First-principles data

HfS3 (Cmcm), p-type carriers by r2SCAN + spin-orbit coupling (remark: The undoped crystal's own electrons and holes change the coefficient by 10 μV/K or more up to 10¹⁸ per cm³ at 900 K, and the second set's often at heavier doping and lower temperature too. Those values hang on the gap, and on giving electrons and holes the same relaxation time. r2SCAN usually makes a gap too narrow. HSE06 gives these bands a gap of 1.79 eV) -> peak thermoelectric power factor per relaxation time at 300 K 8.3 ×10¹⁰ W/(m K² s), peak thermoelectric power factor per relaxation time at 600 K 27 ×10¹⁰ W/(m K² s), peak thermoelectric power factor per relaxation time at 900 K 44 ×10¹⁰ W/(m K² s)
CaFe2O4-type La2BaO4, negative charge carriers (e⁻) by r2SCAN + spin-orbit coupling -> peak thermoelectric power factor per relaxation time at 300 K 4.3 ×10¹⁰ W/(m K² s), peak thermoelectric power factor per relaxation time at 600 K 11 ×10¹⁰ W/(m K² s), peak thermoelectric power factor per relaxation time at 900 K 17 ×10¹⁰ W/(m K² s)
CuYO3 (Pbcm), p-type carriers by r2SCAN + spin-orbit coupling (remark: The undoped crystal's own electrons and holes change the coefficient by 10 μV/K or more up to 10¹⁸ per cm³ at 900 K, and the second set's often at heavier doping and lower temperature too. Those values hang on the gap, and on giving electrons and holes the same relaxation time. r2SCAN usually makes a gap too narrow) -> peak thermoelectric power factor per relaxation time at 300 K 13 ×10¹⁰ W/(m K² s), peak thermoelectric power factor per relaxation time at 600 K 24 ×10¹⁰ W/(m K² s), peak thermoelectric power factor per relaxation time at 900 K 30 ×10¹⁰ W/(m K² s)
AlInSb2 (R3m), p-type carriers by r2SCAN + spin-orbit coupling (remark: The undoped crystal's own electrons and holes change the coefficient by 10 μV/K or more up to 10¹⁸ per cm³ at 900 K, and the second set's often at heavier doping and lower temperature too. Those values hang on the gap, and on giving electrons and holes the same relaxation time. r2SCAN usually makes a gap too narrow. HSE06 gives these bands a gap of 0.91 eV) -> maximum PF/τ at 300 K with a Seebeck coefficient of at least 100 μV/K in magnitude 3.5 ×10¹⁰ W/(m K² s), maximum PF/τ at 600 K with a Seebeck coefficient of at least 100 μV/K in magnitude 15 ×10¹⁰ W/(m K² s)
HgMgSe2 (Cm), negative charge carriers (e⁻) by HSE06 + spin-orbit coupling -> peak thermoelectric power factor per relaxation time at 300 K 1.5 ×10¹⁰ W/(m K² s), peak thermoelectric power factor per relaxation time at 600 K 4.1 ×10¹⁰ W/(m K² s), peak thermoelectric power factor per relaxation time at 900 K 7.3 ×10¹⁰ W/(m K² s)
MgNa2GeO4 (Pc), p-type carriers by r2SCAN + spin-orbit coupling (remark: The holes are so heavy that they may hop rather than move in bands, which the calculation assumes) -> peak thermoelectric power factor per relaxation time at 300 K 11 ×10¹⁰ W/(m K² s), peak thermoelectric power factor per relaxation time at 600 K 12 ×10¹⁰ W/(m K² s), peak thermoelectric power factor per relaxation time at 900 K 12 ×10¹⁰ W/(m K² s)
Zn2SrAs2 (P-3m1), negative charge carriers (e⁻) by r2SCAN + spin-orbit coupling (remark: The undoped crystal's own electrons and holes change the coefficient by 10 μV/K or more up to 10¹⁸ per cm³ at 900 K, and the second set's often at heavier doping and lower temperature too. Those values hang on the gap, and on giving electrons and holes the same relaxation time. r2SCAN usually makes a gap too narrow. HSE06 gives these bands a gap of 1.05 eV) -> maximum PF/τ at 300 K with a Seebeck coefficient of at least 100 μV/K in magnitude 7.4 ×10¹⁰ W/(m K² s), maximum PF/τ at 600 K with a Seebeck coefficient of at least 100 μV/K in magnitude 16 ×10¹⁰ W/(m K² s), maximum PF/τ at 900 K with a Seebeck coefficient of at least 100 μV/K in magnitude 61 ×10¹⁰ W/(m K² s)
SnBe2GeAs4 (I-4), negative charge carriers (e⁻) by r2SCAN + spin-orbit coupling (remark: The undoped crystal's own electrons and holes change the coefficient by 10 μV/K or more up to 10¹⁸ per cm³ at 900 K, and the second set's often at heavier doping and lower temperature too. Those values hang on the gap, and on giving electrons and holes the same relaxation time. r2SCAN usually makes a gap too narrow. HSE06 gives these bands a gap of 1.19 eV) -> peak thermoelectric power factor per relaxation time at 300 K 8.8 ×10¹⁰ W/(m K² s), peak thermoelectric power factor per relaxation time at 600 K 35 ×10¹⁰ W/(m K² s), peak thermoelectric power factor per relaxation time at 900 K 76 ×10¹⁰ W/(m K² s)
DyLiS2 (R-3m), p-type carriers by HSE06 -> peak thermoelectric power factor per relaxation time at 300 K 9.7 ×10¹⁰ W/(m K² s), peak thermoelectric power factor per relaxation time at 600 K 30 ×10¹⁰ W/(m K² s), peak thermoelectric power factor per relaxation time at 900 K 58 ×10¹⁰ W/(m K² s)
TiZrCa2Ge2O10 (P-1), p-type carriers by r2SCAN + spin-orbit coupling -> peak thermoelectric power factor per relaxation time at 300 K 11 ×10¹⁰ W/(m K² s), peak thermoelectric power factor per relaxation time at 600 K 24 ×10¹⁰ W/(m K² s), peak thermoelectric power factor per relaxation time at 900 K 29 ×10¹⁰ W/(m K² s)
AgAuIn2O4 (P-6m2), electrons by r2SCAN + spin-orbit coupling (remark: The undoped crystal's own electrons and holes change the coefficient by 10 μV/K or more up to 10²⁰ per cm³ at 300 K, up to 10²⁰ at 600 K and up to 10²⁰ at 900 K, and the second set's often at heavier doping and lower temperature too. Those values, of which some even have their sign reversed, hang on the overlap, and on giving electrons and holes the same relaxation time. r2SCAN can close a real gap. HSE06 gives these bands a gap of 0.59 eV) -> peak thermoelectric power factor per relaxation time at 300 K 1.6 ×10¹⁰ W/(m K² s), peak thermoelectric power factor per relaxation time at 600 K 3.4 ×10¹⁰ W/(m K² s)
Na2Mg(SO3)2·2H2O (P-1), negative charge carriers (e⁻) by r2SCAN + spin-orbit coupling -> peak thermoelectric power factor per relaxation time at 300 K 6.1 ×10¹⁰ W/(m K² s), peak thermoelectric power factor per relaxation time at 600 K 16 ×10¹⁰ W/(m K² s), peak thermoelectric power factor per relaxation time at 900 K 21 ×10¹⁰ W/(m K² s)
Be2CaAs2 (P-3m1), p-type carriers by HSE06 + spin-orbit coupling -> peak thermoelectric power factor per relaxation time at 300 K 3.5 ×10¹⁰ W/(m K² s), peak thermoelectric power factor per relaxation time at 600 K 12 ×10¹⁰ W/(m K² s), peak thermoelectric power factor per relaxation time at 900 K 24 ×10¹⁰ W/(m K² s)
SnZnP14 (Pnma), p-type carriers by HSE06 -> peak thermoelectric power factor per relaxation time at 300 K 10 ×10¹⁰ W/(m K² s), peak thermoelectric power factor per relaxation time at 600 K 16 ×10¹⁰ W/(m K² s), peak thermoelectric power factor per relaxation time at 900 K 19 ×10¹⁰ W/(m K² s)
Ga3Sr3SbSi2O14 (P321), p-type carriers by HSE06 + spin-orbit coupling (remark: The holes are so heavy that they may hop rather than move in bands, which the calculation assumes) -> peak thermoelectric power factor per relaxation time at 300 K 11 ×10¹⁰ W/(m K² s), peak thermoelectric power factor per relaxation time at 600 K 12 ×10¹⁰ W/(m K² s), peak thermoelectric power factor per relaxation time at 900 K 12 ×10¹⁰ W/(m K² s)
ZrAlSbO6 (P4_2nm), p-type carriers by r2SCAN + spin-orbit coupling -> peak thermoelectric power factor per relaxation time at 300 K 5.4 ×10¹⁰ W/(m K² s), peak thermoelectric power factor per relaxation time at 600 K 14 ×10¹⁰ W/(m K² s), peak thermoelectric power factor per relaxation time at 900 K 24 ×10¹⁰ W/(m K² s)
CdCu2SiTe2S2 (Fmm2), negative charge carriers (e⁻) by r2SCAN + spin-orbit coupling (remark: The undoped crystal's own electrons and holes change the coefficient by 10 μV/K or more up to 10¹⁹ per cm³ at 900 K, and the second set's often at heavier doping and lower temperature too. Those values hang on the gap, and on giving electrons and holes the same relaxation time. r2SCAN usually makes a gap too narrow. HSE06 gives these bands a gap of 1.14 eV) -> peak thermoelectric power factor per relaxation time at 300 K 3.9 ×10¹⁰ W/(m K² s), peak thermoelectric power factor per relaxation time at 600 K 11 ×10¹⁰ W/(m K² s), peak thermoelectric power factor per relaxation time at 900 K 22 ×10¹⁰ W/(m K² s)
SrSeO3 (P2_1/m), negative charge carriers (e⁻) by r2SCAN + spin-orbit coupling -> peak thermoelectric power factor per relaxation time at 300 K 12 ×10¹⁰ W/(m K² s), peak thermoelectric power factor per relaxation time at 600 K 25 ×10¹⁰ W/(m K² s), peak thermoelectric power factor per relaxation time at 900 K 36 ×10¹⁰ W/(m K² s)
CaTe2F10 (C2/c), electrons by HSE06 + spin-orbit coupling -> peak thermoelectric power factor per relaxation time at 300 K 8.0 ×10¹⁰ W/(m K² s), peak thermoelectric power factor per relaxation time at 600 K 11 ×10¹⁰ W/(m K² s), peak thermoelectric power factor per relaxation time at 900 K 12 ×10¹⁰ W/(m K² s)
CaInBr3 (Cmcm), electrons by HSE06 + spin-orbit coupling -> peak thermoelectric power factor per relaxation time at 300 K 12 ×10¹⁰ W/(m K² s), peak thermoelectric power factor per relaxation time at 600 K 28 ×10¹⁰ W/(m K² s), peak thermoelectric power factor per relaxation time at 900 K 40 ×10¹⁰ W/(m K² s)
chalcopyrite AgGaSe2 (I-42d), holes by HSE06 + spin-orbit coupling -> peak thermoelectric power factor per relaxation time at 300 K 8.9 ×10¹⁰ W/(m K² s), peak thermoelectric power factor per relaxation time at 600 K 27 ×10¹⁰ W/(m K² s), peak thermoelectric power factor per relaxation time at 900 K 44 ×10¹⁰ W/(m K² s)
AgHoTe2 (P-42_1m), p-type carriers by HSE06 -> maximum PF/τ at 300 K with a Seebeck coefficient of at least 100 μV/K in magnitude 2.6 ×10¹⁰ W/(m K² s), maximum PF/τ at 600 K with a Seebeck coefficient of at least 100 μV/K in magnitude 23 ×10¹⁰ W/(m K² s)
CuCd2GaTe4 (I-42m), electrons by r2SCAN + spin-orbit coupling (remark: The undoped crystal's own electrons and holes change the coefficient by 10 μV/K or more up to 10¹⁸ per cm³ at 900 K, and the second set's often at heavier doping and lower temperature too. Those values hang on the gap, and on giving electrons and holes the same relaxation time. r2SCAN usually makes a gap too narrow. HSE06 gives these bands a gap of 1.09 eV) -> peak thermoelectric power factor per relaxation time at 300 K 3.7 ×10¹⁰ W/(m K² s), peak thermoelectric power factor per relaxation time at 600 K 13 ×10¹⁰ W/(m K² s), peak thermoelectric power factor per relaxation time at 900 K 25 ×10¹⁰ W/(m K² s)
InSnF3 (Cm), electrons by HSE06 + spin-orbit coupling -> peak thermoelectric power factor per relaxation time at 300 K 20 ×10¹⁰ W/(m K² s), peak thermoelectric power factor per relaxation time at 600 K 51 ×10¹⁰ W/(m K² s), peak thermoelectric power factor per relaxation time at 900 K 80 ×10¹⁰ W/(m K² s)